Li6Cd2ZnSi3Se12 (space group Pmn2_1) | r2SCAN+rVV10 | total spin moment: 0.00 μB per formula unit
Ni3Ru2Ir4 (space group C2/m) | r2SCAN | net moment: 0.00 μB/formula unit
CoCu3In4 (space group P4/mmm) | PBEsol (remark: another spin order may be lower) | net magnetisation: 0.65 μB per formula unit
CrCdO6I (space group P-31c) | r2SCAN (remark: another spin order may be lower) | magnetic moment: 3.00 μB per formula unit
orthorhombic yttrium orthoferrite (space group Pnma) | MS-B86bl (remark: other calculations of this phase find no net moment) | net magnetic moment: 2.80 μB/formula unit
LiSc4O5 (space group I4/m) | r2SCAN | total spin moment: 0.00 μB/formula unit
HgMn3Se3Te (space group P3m1) | r2SCAN (remark: not the ground state) | net magnetisation: 15.00 μB per formula unit
Ni2PtNpO8 (space group Cmmm) | r2SCAN+U | net magnetisation: 5.00 μB per formula unit
B-niobium pentoxide | r2SCAN | total spin moment: 0.00 μB/formula unit
CaCu2Sn (space group R-3m) | r2SCAN | net magnetic moment: 0.00 μB per formula unit
TiGeO4 (space group Pmma) | r2SCAN+U | magnetic moment per formula unit: 0.00 μB
Cs2Au2ZnAs2 (space group C2/m) | r2SCAN | magnetic moment: 0.00 μB per formula unit